Computed values

Compound  Space group  Theory  Result
In2Al5Ga3Sb10  Pm  LDA  cell volume V 584.4 Å³; number of formula units Z 1; volume per atom 29.22 Å³
orthorhombic GeHfMo  Pnma, No. 62  SevenNet-0 (machine-learned potential)  unit cell volume 208.2 Å³; number of formula units Z 4
L12 Ni$_3$Pt  Pm$\bar{3}$m, No. 221  MS2  volume of the unit cell 46.67 Å³; number of formula units Z 1
orthorhombic CoHoSi$_2$  Cmcm, No. 63  r²SCAN  unit cell volume (16 atoms) 253.6 Å³; volume per atom 15.85 Å³
Pt3Ag2Cu  P-3m1  r²SCAN  unit cell volume (6 atoms) 91.28 Å³; volume per atom 15.21 Å³
orthorhombic CoMo$_2$RuW  Fmm2, No. 42  r²SCAN  cell volume V 286.0 Å³; number of atoms in the cell 20
rhombohedral BiLu$_2$S$_6$Sb  R3, No. 146  r2SCAN+D4  conventional cell volume (hexagonal axes, Z = 3) 753.3 Å³
tetragonal GeNdSc  I4/mmm, No. 139  r²SCAN  unit cell volume (Z = 4) 298.0 Å³
monoclinic F$_{19}$Li$_4$Mo$_5$  C2/c, No. 15  r2SCAN+U  volume of the unit cell (Z = 4) 1357 Å³
cubic InPdPtSc  F$\bar{4}$3m, No. 216  r²SCAN  conventional cell volume (16 atoms) 279.1 Å³
monoclinic C$_2$Hf$_4$N$_3$Zr  C2/m, No. 12  PET-OMAD-S (machine-learned potential)  cell volume (20 atoms) 236.3 Å³; volume per atom 11.81 Å³
Sn2Pb6Se5S3  Pm  PBEsol  conventional cell volume 429.4 Å³; number of formula units Z 1
orthorhombic Be$_2$N$_3$P  Cmc2$_1$, No. 36  r²SCAN  unit-cell volume 187.7 Å³; number of atoms in the cell 24
tetragonal CaCdP$_4$Si$_2$  I$\bar{4}$, No. 82  r²SCAN  unit cell volume (Z = 2) 350.2 Å³
hexagonal Ba$_4$Nb$_2$O$_9$  P6$_3$/m, No. 176  r²SCAN  unit cell volume (Z = 2) 531.3 Å³
hexagonal BaIn$_9$Ir$_2$  P6/mmm, No. 191  r2SCAN+rVV10  volume of the conventional unit cell (Z = 1) 293.4 Å³; volume per atom 24.45 Å³
orthorhombic ordered In$_{0.5}$Ga$_{0.5}$P  Pmn2$_1$, No. 31  PBEsol  cell volume V (8 atoms) 180.7 Å³; volume per atom 22.59 Å³
tetragonal Ge$_2$MgSc  P4/mmm, No. 123  MACE-MPA-0 (machine-learned potential)  volume of the unit cell (Z = 1) 74.57 Å³
rhombohedral scandium(III) oxide  R$\bar{3}$c, No. 167  PBEsol  unit cell volume (hexagonal axes) 345.3 Å³; number of atoms in the cell 30
monoclinic MgO$_7$Si$_2$Ti  C2, No. 5  SCAN+rVV10  volume of the conventional unit cell 234.2 Å³; number of formula units Z 2
GaInO$_3$ II  -  optB88-vdW  unit cell volume 120.6 Å³; number of atoms in the cell 10; volume per atom 12.06 Å³
YLuTa2O8  C2  PBEsol  cell volume (24 atoms) 285.3 Å³; volume per atom 11.89 Å³
Pt3Cu4Pb  P-1  SevenNet-l3i5 (machine-learned potential)  volume of the conventional unit cell (Z = 1) 120.3 Å³
chalcopyrite cadmium germanium diarsenide  -  vdW-DF-C09  unit cell volume 411.7 Å³; number of formula units Z 4